Computed values

1. YTaGe [P4/nmm]: r²SCAN E_form -0.68 eV atom⁻¹
2. Li3NiMn3O8 [P-1]: r2SCAN+U E_form -1.98 eV atom⁻¹
3. AuMnS2 [P2/c]: PBEsol E_form -0.41 eV atom⁻¹
4. BaAuAmSe3 [Cmcm]: r2SCAN+rVV10 E_form -1.60 eV atom⁻¹
5. W3ReC4 [P-6m2]: r²SCAN E_form -0.10 eV atom⁻¹
6. Bi4GeSe4 [P-3m1]: r2SCAN+D4 E_form -0.26 eV atom⁻¹
7. WO2F [C2/c]: r2SCAN+U E_form -2.28 eV atom⁻¹
8. Zn4SiGe3O12 [P-1]: MACE-MPA-0 (machine-learned potential) E_form -1.74 eV atom⁻¹
9. AuIrS2 [C2/c]: r²SCAN E_form -0.36 eV atom⁻¹
10. YPd3AuB [P6/mmm]: r²SCAN E_form -0.65 eV atom⁻¹
11. Zr3Cu4Si4 [Immm]: r²SCAN E_form -0.62 eV atom⁻¹
12. Mg4Ag3 [I4/mmm]: AM05 (remark: doubtful: it includes the strain energy of another functional's geometry) E_form -0.21 eV atom⁻¹